DFT results

* RuLaH₃ in Pm3̄m, #221: r2SCAN net magnetic moment 0.00 μB per formula unit
* Zn₁₁Li₁₃N₁₂ in P1, #1: PBEsol net moment 0.00 μB/formula unit